I2 Na1 Rb1 [R-3m]
functional: r2SCAN+rVV10
zz component of the Rb electric-field-gradient tensor in its principal axis system: -2.04 ×10²¹ V/m²
ηQ(Rb): 0.00
magnitude of CQ(Rb): 6.58 MHz
highest Rb NQR frequency: 3.29 MHz
zz component of the Na electric-field-gradient tensor in its principal axis system: 0.153 ×10²¹ V/m²
ηQ(Na): 0.00

Al1 Ba2 F1 O3 [P4/nmm]
functional: r2SCAN meta-GGA
zz component of the Al electric-field-gradient tensor in its principal axis system: 0.35 ×10²¹ V/m²
ηQ(Al): 0.00
magnitude of CQ(Al): 1.25 MHz
highest Al NQR frequency: 0.375 MHz
zz component of the F electric-field-gradient tensor in its principal axis system: 0.084 ×10²¹ V/m²
ηQ(F): 0.00

Am1 Eu2 O6 Ta1 [P21/c]
functional: r2SCAN meta-GGA
zz component of the Eu electric-field-gradient tensor in its principal axis system: -12.3 ×10²¹ V/m²
ηQ(Eu): 0.91
magnitude of CQ(Eu): 269 MHz
highest Eu NQR frequency: 72.1 MHz
zz component of the Ta electric-field-gradient tensor in its principal axis system: -4.61 ×10²¹ V/m²
ηQ(Ta): 0.90

At1 Eu1 H1 O1 [Pnma]
functional: r2SCAN meta-GGA
zz component of the Eu electric-field-gradient tensor in its principal axis system: 16.9 ×10²¹ V/m²
ηQ(Eu): 0.68
magnitude of CQ(Eu): 368 MHz
highest Eu NQR frequency: 103 MHz
zz component of the O electric-field-gradient tensor in its principal axis system: 12.6 ×10²¹ V/m²
ηQ(O): 0.00

Ag2 B1 Ga1 O4 [I-4]
functional: r2SCAN meta-GGA
zz component of the Ga electric-field-gradient tensor in its principal axis system: -0.127 ×10²¹ V/m²
ηQ(Ga): 0.00
magnitude of CQ(Ga): 0.527 MHz
highest Ga NQR frequency: 0.264 MHz
zz component of the B electric-field-gradient tensor in its principal axis system: 0.008 ×10²¹ V/m²
ηQ(B): 0.00

Na3Li3V2F12 [R-3c]
functional: r2SCAN+U
zz component of the Li electric-field-gradient tensor in its principal axis system: -0.033 ×10²¹ V/m²
ηQ(Li): 0.29
magnitude of CQ(Li): 0.031 MHz
highest Li NQR frequency: 0.016 MHz

SrCu2(TeO3)2Cl2 [P21]
functional: r2SCAN+U
zz component of the Sr electric-field-gradient tensor in its principal axis system: -6.95 ×10²¹ V/m²
ηQ(Sr): 0.41
magnitude of CQ(Sr): 51.3 MHz
highest Sr NQR frequency: 8.43 MHz

Mo1 Sn3 V12 [Pmmm]
functional: r2SCAN meta-GGA
zz component of the Mo electric-field-gradient tensor in its principal axis system: -3.30 ×10²¹ V/m²
ηQ(Mo): 0.62
magnitude of CQ(Mo): 1.75 MHz
highest Mo NQR frequency: 0.494 MHz